{"formula": "SrMgGe", "sg": "Pnma", "case": "at 600 K", "xc": "r2SCAN meta-GGA", "frequency below which phonons contribute 50% of κL [cm⁻¹]": 57, "frequency below which phonons contribute 90% of κL [cm⁻¹]": 105}